calcium tantalum oxide (CaTa₄O₁₁) (space group P6₃22) / optB88-vdW / volume of the unit cell (Z = 2) 418.2 Å³
AlIn₂NSb₂ (space group I-4m2) / DFT-PBEsol / volume of the unit cell 304.0 Å³ / number of formula units Z 2 / volume per atom 25.33 Å³
NbBS (space group R-3m) / DFT-r2SCAN / volume of the unit cell (hexagonal axes) 262.3 Å³ / number of formula units Z 6
Ag3BiTe4 (space group P-1) / r2SCAN+rVV10 / volume of the unit cell (Z = 1) 219.3 Å³
Li₄Ag₄Al intermetallic (space group I4/mmm) / DFT-r2SCAN / volume of the unit cell (18 atoms) 285.8 Å³
LiRh₅In₄ intermetallic (space group C2/m) / DFT-PBEsol / volume of the unit cell 311.8 Å³ / number of atoms in the cell 20
orthorhombic SnTi₃ / DFT-r2SCAN / volume of the unit cell 285.2 Å³ / number of atoms in the cell 16 / volume per atom 17.83 Å³
GaInAg₂GeO₆ (space group C2) / DFT-PBEsol / volume of the unit cell 298.8 Å³ / number of atoms in the cell 22 / volume per atom 13.58 Å³
manganese mercury oxide (Mn₁₁HgO₁₆) (space group C2) / PBE+U / volume of the unit cell 676.5 Å³ / number of atoms in the cell 56
Fe₂CrTi₃P₆O₂₄ (space group P1) / r2SCAN+U / volume of the unit cell (Z = 1) 438.8 Å³
ZrHf₂CN₂ (space group I4/mmm) / DFT-PBEsol / volume of the unit cell (12 atoms) 141.6 Å³
Ga₂InNAsP (space group Cm) / MACE-MPA-0 (machine-learned potential) / volume of the unit cell (Z = 2) 239.3 Å³